DFT results

Na3AsS3 in P213, Gd at the Na position (GdNa), site 4a at 0.82 0.82 0.82 | r2SCAN with HSE06 band edges (remark: further charges may be stable; 4f levels left out) | trap level Et − Ev (1+/0) 1.89 eV | donor ionization energy (1+/0) 1.54 eV
Rh8Ta in I4/mmm | PET-OMat-S (machine-learned potential) | cell volume per atom 14.4 A^3/atom
ordered SbTe0.5S2.5 in Cmcm | HSE | theoretical electronic band gap of a single layer 1.18 eV
CuNi14Co in Amm2 | r²SCAN | number of 3d electrons per cobalt atom in filled states 7.7 | DOS-weighted average of E − EF over occupied Co 3d states -3.02 eV | number of 3d electrons per nickel atom in filled states 8.8 | DOS-weighted average of E − EF over occupied Ni 3d states -2.33 eV | number of 3d electrons per copper atom in filled states 9.7 | DOS-weighted average of E − EF over occupied Cu 3d states -3.21 eV